Calculated properties

Q: What does DFT-PBEsol give for scandium substituting for tantalum (Sc_Ta) (site 3 of 3) in Ta5Mo (space group C2/m) (1 of 20 replaced)?
A: The substitution energy is 0.77 eV.

Q: What does DD-r2SCANH with spin-orbit coupling give for CsZnP (space group P6_3/mmc)?
A: The excess of the least direct gap over the band gap by DD-r2SCANH is 0.50 eV.

Task: estimate the r2SCAN+rVV10 result for BaMgAs2 (space group I4/mmm).
Answer: colour CIELAB (L*) 48, colour CIELAB (a*) 18, colour CIELAB (b*) -13 and colour CIELAB (C*) 22

Task: estimate the r2SCAN+rVV10 with HSE06 band edges result for bromine substituting for selenium (Br_Se) in RbBSe3 (space group P2_1/c) (4e position (0.04, 0.69, 0.86), grown under conditions most conducive to this defect).
Answer: formation energy with Fermi level at valence band top (charge +1) 0.71 eV, formation energy with Fermi level at valence band top (charge 0) 1.50 eV and formation energy with Fermi level at valence band top (charge -1) 2.87 eV